DFT results

an a-Pr₀.₇Ga₀.₃O₁.₅/Ge stack was studied in dielectric-dependent PBE0 (remark: a learned potential made the glass; this method failed its lab check; 4f levels left out), where its theoretical insulator gap equals 5.153 eV.

Within r2SCAN+rVV10, orthorhombic K₂Cu₂SeS in Amm2, no. 38 is found to have a mean Bader charge (K) of 0.81 e, a mean Bader charge (Cu) of 0.19 e, a mean Bader charge (Se) of -0.97 e and a mean Bader charge (S) of -1.04 e.

YAu5 in F-43m was studied in DFT-r2SCAN, where its absorption of a small sphere in water (400 to 700 nm) equals 18 μm²/μm³ and its absorption of a small sphere in water (700 to 1350 nm) equals 6.1 μm²/μm³.

Within r2SCAN with spin–orbit coupling, monoclinic scandium tin telluride (Sc₂SnTe₄) in C2/m, no. 12 (remark: The undoped crystal's own electrons and holes change the coefficient by 10 μV/K or more up to 10¹⁹ per cm³ at 300 K, up to 10²⁰ at 600 K and up to 10²⁰ at 900 K, and the second set's often at heavier doping and lower temperature too. Those values, of which some even have their sign reversed, hang on the gap, and on giving electrons and holes the same relaxation time. r2SCAN usually makes a gap too narrow. HSE06 gives these bands a gap of 0.27 eV) is found to have a undoped Seebeck coefficient (third, 300 K) of -31 μV/K, a undoped Seebeck coefficient (third, 600 K) of -55 μV/K and a undoped Seebeck coefficient (third, 900 K) of -54 μV/K.

Within r2SCAN+U, a (11-20) slab of hexagonal MnS (manganese monosulfide) in P6₃/mmc, no. 194 is found to have a surface energy of 0.7 J/m².

triclinic C₉H₁₄Br₄ in P-1, no. 2 was studied in r2SCAN+rVV10, where its theoretical band gap equals 3.6 eV.

antiperovskite Gd₃AlC was studied in DFT-r2SCAN, where its sunlight absorbed by an opaque piece equals 53 %, its daylight through a 10 nm film equals 26 % and its mean interband ε2 from 800 to 2500 nm equals 21.

Within DFT-r2SCAN, monoclinic lithium manganese sulfide (Li₂MnS₃) in C2/m, no. 12 is found to have a hole mass (along b) of 0.76 m_e, a hole mass (at 6° from the normal to the bc plane) of 0.79 m_e and a hole mass (at 6° from c) of 1.4 m_e.

A Va_Zn center in monoclinic Cu₂ZnSiTe₂S₂ in C2, no. 5 (growth conditions giving the lowest defect formation energy) was studied in r2SCAN with HSE06 band edges, where its formation energy with Fermi level at valence band top (charge 0) equals 1.69 eV, its formation energy with Fermi level at valence band top (charge -1) equals 1.75 eV and its formation energy with Fermi level at valence band top (charge -2) equals 2.12 eV.

Within DFT-r2SCAN, orthorhombic Y₂Cu₄Zn₅ intermetallic in Immm, no. 71 is found to have an interband ε2 (3 eV) of 7.5 and an interband ε2 (5 eV) of 7.9.

Within r2SCAN+U, monoclinic copper cobalt manganese oxide (Cu₂Co₃Mn₃O₁₆) in Cm, no. 8 is found to have a nearest neighbours (Co–O) of 1.80 Å, a nearest neighbours (Mn–O) of 1.86 Å and a nearest neighbours (Cu–O) of 1.87 Å.

Hᵢ–Cl_S in sphalerite (zinc(II) sulfide) was studied in DFT-r2SCAN, where its binding energy (positive if they attract) (Cl_S(+1) + H_i(-1) → Cl_S–H_i(0)) equals 0.96 eV.

Within r2SCAN+rVV10, orthorhombic cobalt tantalum telluride (CoTaTe₅) in Cmcm, no. 63 is found to have a theoretical band gap of 0.0 eV.

Within r2SCAN+U, monoclinic cerium plutonium oxide (CePuO₅) in C2/c, no. 15 is found to have a formation energy of -3.0 eV per atom.

Within r2SCAN+rVV10, monoclinic CsCdAsS₃ in P2₁/c, no. 14 is found to have a field gradient Vzz (As) of -19.9 ×10²¹ V/m², a field gradient's asymmetry (As) of 0.39, a quadrupole coupling size (As) of 150 MHz and a highest NQR line (As) of 76.6 MHz.

orthorhombic Mg₄YSc₃Ir₂ intermetallic in Amm2, no. 38 ((010) plane strained biaxially by -2.25%) was studied in r2SCAN+SOC, where its density of states within about 0.2 eV of the Fermi level equals 0.454 states/eV per atom, its energy relative to the unstrained cell equals 4.584 meV/atom and its mean in-plane stress, positive in tension equals -1.679 GPa.

A (110) slab of orthorhombic lutetium iron germanide (LuFe₄Ge₂) in Pnnm, no. 58 was studied in DFT-r2SCAN, where its surface energy equals 1.6 J/m².

Within r2SCAN+U, monoclinic copper nickel fluoride (CuNiF₄) in P2₁/c, no. 14 (300 K) is found to have a cubic forces at classical thermal displacements percent of harmonic of 20, a four phonon percent of heat carrying phonons scattering of 9 and a tunnelling percent of conductivity of 8.

Within r2SCAN+rVV10, glassy SiO₂-K₂O-P₂O₅ (19.5 mol% K₂O and 10.4 mol% P₂O₅, balance SiO₂) (remark: a learned potential made the glass) is found to have a Cahill-Pohl minimum thermal conductivity at 300 K of 0.76 W/(m K), a Cahill-Pohl minimum thermal conductivity at high temperature of 0.82 W/(m K), a longitudinal speed of sound of 4.37 km/s and a transverse speed of sound of 2.45 km/s.

tetragonal LaPtAuGa₂ intermetallic in P4/nmm, no. 129 was studied in DFT-r2SCAN, where its formation energy equals -0.9 eV per atom.

orthorhombic BiAsTe in Pnma, no. 62 was studied in DFT-HSE06, where its theoretical smallest direct gap equals 0.687 eV.

orthorhombic GeSi₅C₆ in C222, no. 21 was studied in DFT-PBEsol, where its shear modulus (Hill average) equals 180.3 GPa, its Young's modulus (Hill average) equals 422.8 GPa, its Poisson's ratio (Hill average) equals 0.173, its Vickers hardness (empirical estimate) equals 27.22 GPa and its longitudinal speed of sound in a polycrystal equals 11.06 km/s.

orthorhombic K₂ZnGe₂O₆ in C222₁, no. 20 was studied in DFT-r2SCAN, where its electrons per atom (filled shells, Ge 4p) equals 1.0, its band centre from the valence band top (filled shells, Ge 4p) equals -3.84 eV, its electrons per atom (filled shells, O 2p) equals 5.1 and its band centre from the valence band top (filled shells, O 2p) equals -2.10 eV.

Within DFT-r2SCAN, Ti3Cu4Ga2 in C2/m is found to have a states at the Fermi level of 0.50 per eV per atom.